First-principles data

tetragonal titanium(III) oxide in I-42d; r²SCAN+U; net magnetic moment μ 0.40 μ_B/atom
Zr2Fe5SiB2 in Pm; r²SCAN; net magnetic moment μ 0.28 μ_B/atom
monoclinic Na3Cd2UO6 in C2/m; r²SCAN+U; net magnetic moment μ 0.08 μ_B/atom
TiCuGa in Immm; r²SCAN; net magnetic moment μ 0.00 μ_B/atom